Computed values

We ran DFT (r2SCAN) on orthorhombic intermetallic Au<sub>5</sub>Zn<sub>3</sub> in No. 71 and found that its imaginary part of the dielectric constant due to interband transitions at 0.5 eV is 97, its imaginary part of the dielectric constant due to interband transitions at 0.75 eV is 38, its imaginary part of the dielectric constant due to interband transitions at 1 eV is 19, its imaginary part of the dielectric constant due to interband transitions at 1.25 eV is 11, its imaginary part of the dielectric constant due to interband transitions at 1.5 eV is 6.5 and its imaginary part of the dielectric constant due to interband transitions at 2 eV is 8.0.

We ran r²SCAN+rVV10 on orthorhombic BaThBr<sub>6</sub> (barium thorium bromide) in No. 51 (at 300 kelvin) and found that its cutoff frequency for 50% of the phonon heat transport is 24 cm⁻¹ and its cutoff frequency for 90% of the phonon heat transport is 86 cm⁻¹.